DFT results

tetragonal CuAu6Al (#123) was studied in DFT (PBEsol), where its volume of the conventional unit cell (Z = 1) equals 128.3 Å³.
orthorhombic BeZnH4 (#20) was studied in r²SCAN+rVV10, where its volume of the conventional unit cell (24 atoms) equals 218.4 Å³.
tetragonal Ti7Mo (#123) was studied in DFT (PBEsol), where its volume of the conventional unit cell (Z = 1) equals 129.9 Å³ and its volume per atom equals 16.24 Å³.
Au (R-3m) was studied in MACE-MPA-0 (machine-learned potential), where its volume of the conventional unit cell (hexagonal axes, 9 atoms) equals 162.8 Å³.
Rb4TeSe (P4/mmm) was studied in PET-OMAD-S (machine-learned potential), where its volume of the conventional unit cell equals 274.6 Å³ and its number of formula units Z equals 1.
Ti2SnO6 (P-31m) was studied in DFT (r2SCAN), where its volume of the conventional unit cell equals 96.84 Å³ and its number of formula units Z equals 1.
monoclinic Rb2HfCl2I4 (#12) was studied in DFT (r2SCAN), where its volume of the conventional unit cell equals 695.1 Å³ and its number of formula units Z equals 2.
monoclinic ZnRh2SnO6 (#8) was studied in r²SCAN+rVV10, where its volume of the conventional unit cell (Z = 16) equals 1806 Å³ and its volume per atom equals 11.29 Å³.
Within DFT (r2SCAN), tetragonal Ta4NbC4 (#87) is found to have a volume of the conventional unit cell (Z = 2) of 218.9 Å³ and a volume per atom of 12.16 Å³.
Within DFT (r2SCAN), orthorhombic Y2NiIr2 (#71) is found to have a volume of the conventional unit cell of 191.2 Å³ and a number of atoms in the cell of 10.
trigonal WMoS2Se2 (#156) was studied in PET-OMat-S+D3(BJ) (machine-learned potential), where its volume of the conventional unit cell equals 223.8 Å³ and its number of formula units Z equals 2.
LiV2N3 (C2/m) was studied in DFT (r2SCAN), where its volume of the conventional unit cell (Z = 4) equals 199.4 Å³ and its volume per atom equals 8.310 Å³.